DFT results

Y3Pt3Al (Cmcm) by r²SCAN -> average Bader volume of Y 15.7 Å^3, average Bader volume of Pt 30.9 Å^3, average Bader volume of Al 10.6 Å^3
Ag2TiGeO5 (Cmc2_1) by r²SCAN -> average Bader volume of Ag 18.1 Å^3, average Bader volume of Ti 7.0 Å^3, average Bader volume of Ge 6.9 Å^3, average Bader volume of O 12.5 Å^3